WC-type ZrSe / DFT (r2SCAN) / transmittance of daylight through a film 200 nm thick 0.00 % / plasmonic quality −ε1/ε2 at 555 nm 0.00 / reflectance at 555 nm 46 % / contrast of the reflectance between polarisations at 555 nm 5 points